Computed values

Compound; Space group; Theory; Result
CsFr3H4Pt2; Amm2, orthorhombic; HSE06 hybrid DFT; unit cell volume (20 atoms) 561.4 Å³
InN; F-43m; DFT (PBE); "unit cell volume (8 atoms) 127.9 Å³; volume per atom 15.99 Å³"